Calculated properties

Crystal	Theory	Remark	Diffuson thermal conductivity (Allen-Feldman) at 300 K [W/m·K]	D_th at 300 K [mm²/s]
Si–Zr–O glass (30.3 at.% Si, 3 at.% Zr and 66.7 at.% O)	r2SCAN+rVV10	a learned potential made the glass; the cells have voids; this method failed its lab check; its conductivities tend to be low	0.828	0.495
GeSeS glass (atomic ratio Ge:Se:S = 16:54:30)	r2SCAN+rVV10	a learned potential made the glass; this method failed its lab check; its conductivities tend to be low	0.119	0.0939
Si–Al–Hf–O–N glass (14.6 at.% Si, 11.3 at.% Al, 10.6 at.% Hf, 55.2 at.% O and 8.2 at.% N)	r2SCAN+rVV10	a learned potential made the glass; this method failed its lab check; its conductivities tend to be low	0.791	0.364
Al–B–Y–O glass (22.4 at.% Al, 8.8 at.% B, 8.8 at.% Y and 60 at.% O)	r2SCAN+rVV10	a learned potential made the glass; this method failed its lab check; its conductivities tend to be low	0.998	0.428
BC:H glass (25 at.% B, 48 at.% C and 27 at.% H, 2.007 g/cm3)	r2SCAN+rVV10	a learned potential made the glass; this method failed its lab check; its conductivities tend to be low	1.27	0.615
GeSbTeS glass (atomic ratio Ge:Sb:Te:S = 8:19:18:55)	r2SCAN+rVV10	a learned potential made the glass; this method failed its lab check; its conductivities tend to be low	0.165	0.125
SiN:H glass (30 at.% Si, 38 at.% N and 32 at.% H, 2.522 g/cm3)	r2SCAN+rVV10	a learned potential made the glass; this method failed its lab check; its conductivities tend to be low	1.00	0.480
Zr–Ti–Hf–O glass (22.3 at.% Zr, 7 at.% Ti, 4 at.% Hf and 66.7 at.% O)	r2SCAN+rVV10	a learned potential made the glass; this method failed its lab check; its conductivities tend to be low	1.02	0.402
SnAsSbSe glass (atomic ratio Sn:As:Sb:Se = 15:20:35:30)	r2SCAN+rVV10	a learned potential made the glass; this method failed its lab check; its conductivities tend to be low	0.175	0.127
GeTeSe glass (atomic ratio Ge:Te:Se = 23:38:39)	r2SCAN+rVV10	a learned potential made the glass; this method failed its lab check; its conductivities tend to be low	0.130	0.110
In–Zn–Ge–O glass (31 at.% In, 5.2 at.% Zn, 4 at.% Ge and 59.8 at.% O)	r2SCAN+rVV10	a learned potential made the glass; this method failed its lab check; its conductivities tend to be low	0.744	0.301
amorphous Hf50Zr29Y21 oxide	r2SCAN+rVV10	a learned potential made the glass; this method failed its lab check; its conductivities tend to be low	0.874	0.352